Compound	Symmetry	Method	Result
Al$_{2}$B$_{2}$P$_{3}$As	P3m1, No. 156	PBEsol	volume of the unit cell 129.7 Å³; number of formula units Z 1; volume per atom 16.21 Å³
CuMo$_{5}$	C2/m, No. 12	MACE-MPA-0 (machine-learned potential)	cell volume V (12 atoms) 185.9 Å³
Ti$_{2}$BN	Cmcm, No. 63	r²SCAN	cell volume V (Z = 12) 482.4 Å³
Bi$_{4}$PbHg$_{3}$Li$_{2}$	Pmmm, No. 47	r2SCAN+rVV10	volume of the conventional unit cell (10 atoms) 262.4 Å³